DFT results

FeTe₂Ti₆ (P6̄2m) | r2SCAN | E_hull 51 meV per atom | E_coh 4.54 eV/atom | DOS at the Fermi level 0.74 per eV per atom | Sommerfeld constant without mass enhancement 15.75 mJ/(mol K²) | ρ 6.35 g/cm³ | formation energy per atom including spin-orbit coupling -0.389 eV/atom